Computed values

* CaAu2Ge in Pnma: r²SCAN position of the reflectivity dip 600 nm, dip reflectivity R_dip 42 %
* Y8GeBi3Te4 in R-3m: r2SCAN+rVV10 position of the reflectivity dip 440 nm, dip reflectivity R_dip 32 %
* cubic Ni4ZrHf in F-43m: r²SCAN position of the reflectivity dip 450 nm, dip reflectivity R_dip 51 %
* IrO3 in P6322: r²SCAN position of the reflectivity dip 520 nm, dip reflectivity R_dip 42 %
* trigonal SnRh3Ti2 in P-3m1: r²SCAN position of the reflectivity dip 540 nm, dip reflectivity R_dip 45 %
* rhombohedral SnPd2RuSc4 in R-3m: r²SCAN position of the reflectivity dip 390 nm, dip reflectivity R_dip 34 %
* orthorhombic GaZnNi in Amm2: r²SCAN position of the reflectivity dip 400 nm, dip reflectivity R_dip 39 %
* rhombohedral Ga2AgSr in R-3m: r²SCAN position of the reflectivity dip 470 nm, dip reflectivity R_dip 37 %
* tetragonal Al8PdTi2 in P4/mmm: r²SCAN position of the reflectivity dip 390 nm, dip reflectivity R_dip 49 %
* hexagonal Al3Ir2NiTi3 in P-62m: r²SCAN position of the reflectivity dip 400 nm, dip reflectivity R_dip 48 %
* tetragonal Pd9Ti2Y in P4/mmm: r²SCAN position of the reflectivity dip 480 nm, dip reflectivity R_dip 53 %
* hexagonal Co3Ti7 in P63mc: r²SCAN position of the reflectivity dip 520 nm, dip reflectivity R_dip 55 %